DFT results

compound  space group  method  largest instantaneous local moment along one axis by DMFT [μB]  paramagnet's largest lasting local moment along one axis by DMFT [μB]  gap of the paramagnet by DMFT [eV]
spinel Ni<sub>2</sub>GeO<sub>4</sub>  -  PBEsol+DMFT at 600 K, paramagnetic  1.91  1.88  4.17
Mg<sub>3</sub>VO<sub>4</sub>  I4<sub>1</sub>32, No. 214  r2SCAN+DMFT at 600 K, paramagnetic  2.98  2.90  3.9